Within HSE06+SOC, ordered BeGeAs$_{0.5}$P$_{1.5}$ [C2] is found to have a Seebeck coefficient α (undoped, direction of maximum σ, T = 900 K) of 113 μV/K, an intrinsic thermopower along the second most conductive direction at 900 K of 2 μV/K and a S (undoped, third-best conducting axis, 900 K) of 156 μV/K.
Within HSE06+SOC, BiIn$_2$S$_4$ [Imma] is found to have an intrinsic Seebeck coefficient along the a axis at 300 K of -1 μV/K, an intrinsic Seebeck coefficient along the a axis at 600 K of -3 μV/K, an intrinsic Seebeck coefficient along the a axis at 900 K of -6 μV/K, an undoped thermopower at 300 K with ∇T along b of -8 μV/K, an undoped thermopower at 600 K with ∇T along b of -15 μV/K and an undoped thermopower at 900 K with ∇T along b of -19 μV/K.